{"formula": "NaBiIn4S8", "sg": "R3m", "xc": "r2SCAN+rVV10", "average Bader charge of Na [e]": 0.84, "average Bader charge of Bi [e]": 1.39, "average Bader charge of In [e]": 1.44, "average Bader charge of S [e]": -1.00}
{"formula": "C₁₂H₈N₂O₆U", "sg": "Cc, no. 9", "xc": "r2SCAN+SOC", "r2SCAN+SOC band gap [eV]": 2.17}
{"formula": "VPt₄", "sg": "I4/m, no. 87", "xc": "r2SCAN+SOC", "density of electronic states g(E) within roughly 0.2 eV on either side of the Fermi level [states/eV per atom]": 1.052}
{"formula": "LaNiI", "sg": "P-3m1, no. 164", "xc": "r2SCAN+rVV10", "E_f [eV per atom]": -0.96}
{"formula": "K₂MgCdAs₂", "sg": "P-4m2, no. 115", "xc": "QSGW", "theoretical E_gap [eV]": 1.48}
{"formula": "Y₂NbPt₃Ge₄", "sg": "P-4m2, no. 115", "xc": "DFT (r2SCAN)", "Y 4d projected DOS at the Fermi level (states/eV per Y atom)": 0.35, "Nb 4d projected DOS at the Fermi level (states/eV per Nb atom)": 1.12, "Pt 5d projected DOS at the Fermi level (states/eV per Pt atom)": 0.23, "Ge 4s projected DOS at the Fermi level (states/eV per Ge atom)": 0.051, "Ge 4p projected DOS at the Fermi level (states/eV per Ge atom)": 0.17}
{"formula": "Mg₂Sn₃O₈", "sg": "P6₃mc, no. 186", "xc": "DFT (r2SCAN)", "max. EO coefficient rij [pm/V]": 1.19, "(n³r)_max [pm/V]": 6.44, "largest n³r divided by the dielectric constant along the field [pm/V]": 0.76}
{"formula": "C₁₈H₂₂NiO₁₄", "sg": "P-1, no. 2", "xc": "r2SCAN+rVV10", "electric field gradient (EFG) Vzz at nickel nuclei [×10²¹ V/m²]": 2.31, "ηQ(Ni)": 0.74, "abs(CQ) for Ni [MHz]": 9.06, "frequency of the uppermost Ni NQR line [MHz]": 4.92}
{"formula": "Fm-3m LiF(100) on F-43m TmNiSb(100)", "xc": "r2SCAN+rVV10 with HSE06 band edges", "remark": "4f levels left out", "valence band offset of LiF with respect to TmNiSb [eV]": -6.80, "conduction band offset of LiF with respect to TmNiSb [eV]": 4.67}
{"formula": "Ba₂CrO₄(001)", "sg": "P2₁/c, no. 14", "case": "terminated by Ba over O, pattern: 1 of 2 that end so", "xc": "r2SCAN+U", "surface energy per unit area [J m⁻²]": 0.61}
{"formula": "ZrTiPd4", "sg": "Cmcm", "xc": "DFT (r2SCAN)", "λ at the reflectance dip [nm]": 560, "reflectivity at the dip [%]": 49}
{"formula": "film of rhombohedral NaNO₃ (10-14) on monoclinic Al₂Ge₂O₇ (100)", "xc": "r2SCAN+rVV10", "work of separation W_sep [J m⁻²]": 0.311, "closest atomic contact across the interface [Å]": 2.15, "interface dipole barrier [eV]": -0.0421}
{"formula": "MgCdZn₂TeS₃", "sg": "Cm, no. 8", "xc": "DFT (r2SCAN)", "cell volume per atom [A^3/atom]": 23.9}
{"formula": "Ti₁₁Sb₅", "sg": "I422, no. 97", "xc": "DFT (r2SCAN)", "average Bader charge of Ti [e]": 0.79, "average Bader charge of Sb [e]": -1.74}
{"formula": "rhombohedral InGaZnO₄ (11-20) with a rhombohedral KPrS₂ (10-14) overlayer", "xc": "r2SCAN+rVV10 with HSE06 band edges", "remark": "4f levels left out", "valence band offset of KPrS₂ with respect to InGaZnO₄ [eV]": 1.32, "conduction band offset of KPrS₂ with respect to InGaZnO₄ [eV]": 1.41}
{"formula": "Pb₃Mg₃(TeO₆)(PO₄)₂", "sg": "P321, no. 150", "xc": "DFT (r2SCAN)", "average Bader charge of Pb [e]": 1.49, "average Bader charge of Mg [e]": 1.76, "average Bader charge of P [e]": 3.86, "average Bader charge of Te [e]": 3.46, "average Bader charge of O [e]": -1.50}
{"formula": "Sr3SnS4", "sg": "Pmm2", "xc": "r2SCAN+rVV10 and r2SCAN", "stiffness matrix element C44 [GPa]": 18.0, "stiffness matrix element C55 [GPa]": 50.3, "stiffness matrix element C66 [GPa]": 21.1}
{"formula": "Fm-3m Ag(100) on Fm-3m CaTe(100)", "xc": "r2SCAN+rVV10", "remark": "this method failed a lab check: work of separation", "work of separation W_sep [J m⁻²]": 0.828}
{"formula": "Fe₃Pt₂Pd₅", "sg": "P4/mmm, no. 123", "xc": "MN15-L", "spin polarization near the Fermi level [%]": -54.42, "largest local magnetic moment (spin contribution) [μ_B]": 3.433}
{"formula": "Ti₃ZnO(130)", "sg": "Cmcm, no. 63", "xc": "DFT (r2SCAN)", "surface energy per unit area [J m⁻²]": 1.83}
{"formula": "Hf2S", "sg": "P63/mmc", "case": "(10-11) surface", "xc": "DFT (r2SCAN)", "surface energy per unit area [J m⁻²]": 1.91}
{"formula": "iodyl fluoride (IO₂F)", "sg": "P2₁2₁2₁, no. 19", "xc": "r2SCAN+rVV10 and r2SCAN", "square of the largest thickness-shear coupling factor k [%]": 22.2, "maximum clamped-film piezoelectric constant e31,f [C/m2]": 1.00, "maximum harvesting FOM (e31,f)²/(ε_0ε_r) [GPa]": 9.8}
{"formula": "AlVO4", "sg": "C2/m", "case": "interstitial Al", "xc": "r2SCAN with HSE06 band edges", "transition level ε(+3/+2) measured from the VBM [eV]": 2.16, "transition level ε(+3/+2) measured down from the CBM [eV]": 1.71, "transition level ε(+1/0) measured from the VBM [eV]": 2.70, "transition level ε(+1/0) measured down from the CBM [eV]": 1.17}
{"formula": "ZrCo₂–ZnO (0001) interface", "xc": "DFT (r2SCAN)", "interfacial energy [J m⁻²]": -2.97}